DFT results

With DD-RSH-CAM, we obtain for Ta_i in AlTaO4 [C2/m] a (+5/+4) charge transition level above the VBM of 3.25 eV, a (+5/+4) charge transition level below the CBM of 4.21 eV, a (+4/+3) charge transition level above the VBM of 3.91 eV, a (+4/+3) charge transition level below the CBM of 3.56 eV, a (+3/+2) charge transition level above the VBM of 5.05 eV and a (+3/+2) charge transition level below the CBM of 2.42 eV.

With r2SCAN with HSE06 band edges, we obtain for V_Ag in SrAgSF [P4/nmm] (remark: The perfect crystal gains by a distortion that a defect or a carrier set off in another calculation, so it is probably unstable at 0 K, and these numbers are for the undistorted form) a (0/-1) charge transition level above the VBM of 0.05 eV and a (0/-1) charge transition level below the CBM of 2.27 eV.

With r2SCAN with HSE06 band edges, we obtain for interstitial V in brannerite-type CdV2O6 [C2/m] (remark: further charges may be stable) a (+5/+4) charge transition level above the VBM of 1.59 eV, a (+5/+4) charge transition level below the CBM of 2.10 eV, a (+4/+3) charge transition level above the VBM of 1.98 eV, a (+4/+3) charge transition level below the CBM of 1.71 eV, a (+3/+2) charge transition level above the VBM of 2.12 eV and a (+3/+2) charge transition level below the CBM of 1.57 eV.

Calculations on H_i in CdZnGe2P4 [I-4] with r2SCAN with HSE06 band edges yield a (+1/-1) charge transition level above the VBM of 1.31 eV and a (+1/-1) charge transition level below the CBM of 0.54 eV.

Calculations on Hg_Cd in HgCd3Se4 [P-43m] with DD-RSH-CAM (remark: further charges may be stable) yield a (+2/0) charge transition level above the VBM of 0.00 eV and a (+2/0) charge transition level below the CBM of 1.44 eV.

Calculations on Ni on Pt's site in Rb2PtCl6 [Fm-3m] with r2SCAN+rVV10 with HSE06 band edges (remark: further charges may be stable) yield a (0/-1) charge transition level above the VBM of 2.18 eV, a (0/-1) charge transition level below the CBM of 0.97 eV, a (-1/-2) charge transition level above the VBM of 3.09 eV and a (-1/-2) charge transition level below the CBM of 0.06 eV.

Calculations on Zn vacancy in LaZn3As3 [Pnma] (site 4c at 0.43 0.25 0.96) with HSE06 hybrid DFT yield a (0/-1) charge transition level above the VBM of 0.00 eV, a (0/-1) charge transition level below the CBM of 0.44 eV, a (-1/-2) charge transition level above the VBM of 0.03 eV and a (-1/-2) charge transition level below the CBM of 0.42 eV.

With DD-RSH-CAM, we obtain for S_Mo in molybdenite (MoS2) [P6_3/mmc] a (0/-1) charge transition level above the VBM of 0.78 eV and a (0/-1) charge transition level below the CBM of 0.69 eV.

With r2SCAN meta-GGA, we obtain for the Y_Hf–La_Zr complex in HfZrO4 [Pc] (chemically ordered alloy) (remark: the host may rearrange around La_Zr–Y_Hf(+1)) a (+1/0) charge transition level above the VBM of 0.06 eV.

With HSE06 hybrid DFT, we obtain for O_i in MoO3 [Pna2_1] a (+4/+3) charge transition level above the VBM of 0.37 eV, a (+4/+3) charge transition level below the CBM of 2.71 eV, a (+3/+2) charge transition level above the VBM of 1.49 eV, a (+3/+2) charge transition level below the CBM of 1.58 eV, a (+2/+1) charge transition level above the VBM of 1.59 eV and a (+2/+1) charge transition level below the CBM of 1.48 eV.

With HSE06 hybrid DFT, we obtain for Cl_O in BaIn2O4 [P2_1/c] (Wyckoff 4e, x = 0.09, y = 0.69, z = 0.45) a (+1/0) charge transition level above the VBM of 2.78 eV and a (+1/0) charge transition level below the CBM of 0.00 eV.

With r2SCAN with HSE06 band edges, we obtain for N_O in alpha-Bi2Mo3O12 (Wyckoff 4e, x = 0.38, y = 0.21, z = 0.43) (remark: further charges may be stable) a (+3/-1) charge transition level above the VBM of 1.34 eV and a (+3/-1) charge transition level below the CBM of 2.34 eV.